r²SCAN gives orthorhombic Cu$_3$HfS$_4$ (space group Amm2) a Cu 3d projected DOS at the Fermi level (states/eV per Cu atom) of 0.57, a Hf 5d projected DOS at the Fermi level (states/eV per Hf atom) of 0.13 and a S 3p projected DOS at the Fermi level (states/eV per S atom) of 0.50.
r2SCAN+rVV10 gives BiIn4SnS8 (space group R3m) a Bi 6s projected DOS at the Fermi level (states/eV per Bi atom) of 0.001, a Bi 6p projected DOS at the Fermi level (states/eV per Bi atom) of 0.014, an In 5s projected DOS at the Fermi level (states/eV per In atom) of 0.21, an In 5p projected DOS at the Fermi level (states/eV per In atom) of 0.082, a Sn 5s projected DOS at the Fermi level (states/eV per Sn atom) of 0.008 and a Sn 5p projected DOS at the Fermi level (states/eV per Sn atom) of 0.12.